According to AM05, wurtzite CuBr has a unit-cell volume (4 atoms) of 90.57 Å³ and a volume per atom of 22.64 Å³.
At the r2SCAN+rVV10 level, AgHgSbSe2S [Cmc2_1] shows a unit-cell volume of 613.4 Å³ and a number of atoms in the cell of 24.
At the DFT-PBEsol level, CuSn4 [Ccce] shows a unit-cell volume of 466.8 Å³ and a number of formula units Z of 4.
According to SevenNet-0 (machine-learned potential), Ba2N2H [C2/c] has a unit-cell volume (Z = 4) of 437.8 Å³ and a volume per atom of 21.89 Å³.